Crystal	Symmetry	System	Theory	Lattice constant a [Å]	Unit cell dimension b [Å]	Lattice constant c [Å]	Average distance from the dopant site to its 6 nearest neighbors [Å]	per-atom volume change ΔV/V_0 [%]
CaTi2O4	Cmcm, #63	Na-for-Ti substitution (Na_Ti), dopant: Na, 12.5%	DFT-r2SCAN	3.058	9.790	10.10	2.221	1.163